Calculated properties

Crystal	Space group	Functional	Result
orthorhombic Y₂ZrO₅ (yttrium zirconium oxide)	Pnma, #62	DFT (r2SCAN)	rms displacement along one axis at 298 K (Y) 0.061 Å; rms displacement along one axis at 298 K (Zr) 0.053 Å; rms displacement along one axis at 298 K (O) 0.070 Å
tetragonal Rh-Cu-Al compound RhCuAl₂	P4/mmm, #123	DFT (LDA)	formation energy -0.7 eV/atom